DFT results

## Cs2ZnPb (Cmcm)
DFT (r2SCAN) results
Debye mean of the sound speeds: 0.91 km/s
highest sound speed in any direction: 2.22 km/s
lowest sound speed in any direction: 0.34 km/s
acoustic impedance of a polycrystal: 8.9 MRayl
least lattice thermal conductivity at 300 K by Cahill's model: 0.15 W/(m K)